First-principles data

GaAlSb2 (P-4m2) / r2SCAN / entropy at 298.15 K 140.12 J/(mol K)
Y2Ge2O7 (P43212) / r²SCAN, harmonic / band-edge frequency ratio f_upper/f_lower of the first phononic bandgap calculated with r2SCAN (1 if no gap exists) 1.22 / E_ZPE (r2SCAN) 70.4 meV per atom / DFT (r2SCAN) vibrational entropy at T = 298 K 211 J/(mol K)
Sc6Co2Ni (Immm) / r2SCAN / E_above_hull 59 meV per atom / energy of cohesion 4.44 eV per atom / density of states at the Fermi energy 0.74 per eV per atom / band-structure Sommerfeld coefficient γ_band 15.57 mJ/(mol K²) / ρ 4.43 g/cc
CuBi with Al substituted for 6 of the 12 Bi atoms / r2SCAN (remark: it fails the test of stability) / relative formation volume 1.24 % / enthalpy of formation 0.0552 eV/atom / energy relative to the lowest-energy decomposition products 0.23 eV/atom